Simulation summary

| compound | space group | method | result |
|---|---|---|---|
| BaZn2 | Imma | r2SCAN | elastic constant (C11) 49.4 GPa; elastic constant (C12) 16.7 GPa; elastic constant (C13) 22.1 GPa; elastic constant (C22) 65.8 GPa; elastic constant (C23) 26.1 GPa; elastic constant (C33) 41.5 GPa |
| lanthanum titanium platinum silicide La<sub>2</sub>TiPt<sub>4</sub>Si<sub>3</sub> | P-4m2, No. 115 | r2SCAN | elastic constant (C11) 227 GPa; elastic constant (C12) 88.1 GPa; elastic constant (C13) 128 GPa; elastic constant (C33) 207 GPa; elastic constant (C44) 62.8 GPa; elastic constant (C66) 34.5 GPa |
| Sc2MnAuC | P4/mmm | r2SCAN | elastic constant (C11) 255 GPa; elastic constant (C12) 42.2 GPa; elastic constant (C13) 61.2 GPa; elastic constant (C33) 263 GPa; elastic constant (C44) 69.7 GPa; elastic constant (C66) 65.3 GPa |
| Ba2CaC6O6N6 | R-3 | r2SCAN | elastic constant (C15) -1.0 GPa |